Computed values

r2SCAN+rVV10 gives rhombohedral Sn3BiTe4 (space group No. 166) a permittivity at 633 nm (ε1) of -28 and a permittivity at 633 nm (ε2) of 32.
r2SCAN gives monoclinic SnPt2SrSb (space group No. 11) a permittivity at 633 nm (ε1) of -5.9 and a permittivity at 633 nm (ε2) of 14.
r2SCAN predicts that tetragonal Sn2La4N (space group No. 139) has a permittivity at 633 nm (ε1) of 5.9 and a permittivity at 633 nm (ε2) of 12.
r2SCAN gives orthorhombic GaIr4Sc3 (space group No. 47) a permittivity at 633 nm (ε1) of -2.5 and a permittivity at 633 nm (ε2) of 15.
r2SCAN predicts that tetragonal Ga2Ir2Na (space group No. 127) has a permittivity at 633 nm (ε1) of -3.3 and a permittivity at 633 nm (ε2) of 14.
r2SCAN gives orthorhombic IrErSi (space group No. 62) a permittivity at 633 nm (ε1) of 6.3 and a permittivity at 633 nm (ε2) of 13.
r2SCAN predicts that rhombohedral AlGa2Zn4 (space group No. 166) has a permittivity at 633 nm (ε1) of -49 and a permittivity at 633 nm (ε2) of 27.
r2SCAN predicts that orthorhombic Pt5Pd2Sb (space group No. 55) has a permittivity at 633 nm (ε1) of -10 and a permittivity at 633 nm (ε2) of 23.
r2SCAN gives tetragonal ZrInTe (space group No. 129) a permittivity at 633 nm (ε1) of 7.9 and a permittivity at 633 nm (ε2) of 10.
r2SCAN predicts that Mg3Zr4 (space group P63/m) has a permittivity at 633 nm (ε1) of -0.32 and a permittivity at 633 nm (ε2) of 22.
r2SCAN gives orthorhombic Cu2Sr3Si3 (space group No. 63) a permittivity at 633 nm (ε1) of 2.8 and a permittivity at 633 nm (ε2) of 14.
r2SCAN predicts that hexagonal Mn4GeC2As (space group No. 187) has a permittivity at 633 nm (ε1) of 5.6 and a permittivity at 633 nm (ε2) of 21.
r2SCAN gives hexagonal HfSc2B6 (space group No. 191) a permittivity at 633 nm (ε1) of 9.8 and a permittivity at 633 nm (ε2) of 5.1.
r2SCAN predicts that antiperovskite AlTb3C has a permittivity at 633 nm (ε1) of 12 and a permittivity at 633 nm (ε2) of 18.
r2SCAN predicts that tetragonal PdTiHf2 (space group No. 123) has a permittivity at 633 nm (ε1) of -9.9 and a permittivity at 633 nm (ε2) of 21.
r2SCAN predicts that TaVC (space group P3m1) has a permittivity at 633 nm (ε1) of 5.0 and a permittivity at 633 nm (ε2) of 22.